Calculated properties

DFT (r2SCAN) predicts that the Ni₉SiTe₂ (001) surface [No. 99] (slab: large) has an adsorption energy of H by r2SCAN of -0.09 eV, an adsorption energy of CO by r2SCAN of -0.04 eV and an adsorption energy of H less that of CO by r2SCAN of -0.06 eV.

DFT (r2SCAN) gives the GdNi₂Sn (010) surface [No. 51] (slab: large) an adsorption energy of H by r2SCAN of -0.435 eV.

DFT (r2SCAN) predicts that the GeHf (010) surface [No. 62] (slab: large) has an adsorption energy of H by r2SCAN of -0.53 eV.

DFT (r2SCAN) gives C₅Hf₄Zr [No. 87] an adsorption energy of H by r2SCAN of -0.53 eV.

DFT (r2SCAN) predicts that the NdNiSi₂ (131) surface [No. 63] has an adsorption energy of H by r2SCAN of -0.274 eV, an adsorption energy of CO by r2SCAN of -1.92 eV and an adsorption energy of H less that of CO by r2SCAN of 1.65 eV.